DFT results

Within r²SCAN+rVV10, the (021) face of Ta<sub>2</sub>NiSe<sub>5</sub> (tantalum nickel selenide) [Cmcm] (Se-terminated, with Se, Ta, Ni and Se beneath) is found to have a work function Φ of 5.2 eV. Within r²SCAN+U, AgO<sub>11</sub>P<sub>3</sub>V<sub>2</sub> [C2/c] is found to have an elastic constant C<sub>11</sub> of 144 GPa, an elastic constant C<sub>12</sub> of 72.1 GPa, an elastic constant C<sub>13</sub> of 73.0 GPa, an elastic constant C<sub>22</sub> of 191 GPa, an elastic constant C<sub>23</sub> of 90.9 GPa and an elastic constant C<sub>33</sub> of 180 GPa. the scandium iridium germanide Sc<sub>2</sub>IrGe<sub>3</sub> [Cm] was studied in r2SCAN, where its imaginary dielectric function ε<sub>2</sub> (interband only) at 3 eV equals 16 and its imaginary dielectric function ε<sub>2</sub> (interband only) at 5 eV equals 10. the hafnium titanium aluminum nitride HfTi<sub>2</sub>AlN [Cmcm] was studied in r2SCAN, where its modulus of rigidity (G) equals 115 GPa and its Young's modulus of elasticity equals 276 GPa.